DFT results

LiMgNbO$_{4}$ [P4$_{1}$22] by G0W0 with the Bethe-Salpeter equation (from r2SCAN) → calculated optical bandgap at the G0W0/BSE level 4.80 eV, lowest G₀W₀-BSE excitation energy at Q = 0 4.84 eV, calculated electron–hole binding energy counted in the optical gap E$_{opt}$ 1.50 eV